[r2SCAN+U] Pr₂CoGaO₆ (R3̄): G-modulus = 92 GPa, Young's modulus = 240 GPa
[HSE06@PBE] MgCdTe₂(112̄0) surface (R3m), film 11.4 angstroms in thickness: calculated bandgap = 2.47 eV